Calculated properties

We ran r2SCAN+rVV10 on triclinic C18H16O4 (P-1) and found that its formation energy is -0.21 eV/atom.

When orthorhombic La2WN4 (Fddd) (at 600 K) is calculated with DFT-r2SCAN, the lattice thermal conductivity is 3.0 W/(m K), the isotopically pure lattice thermal conductivity is 3.0 W/(m K), the lattice thermal conductivity in 100 nm grains is 2.4 W/(m K), the lattice thermal diffusivity is 1.3 mm²/s, the isochoric heat capacity is 2.25 MJ/(m³ K) and the heat capacity weighted anharmonic linewidth percent of frequency is 4.3.

We ran DFT-HSE06 on cubic InNbO4 (F-43m) (on the lattice of YNbO4) and found that its lowest optical phonon at the zone centre (negative if imaginary) is 145.6 cm⁻¹.

We ran DFT-r2SCAN on orthorhombic ZnAl5 (Amm2) and found that its formation energy is 0.06 eV/atom.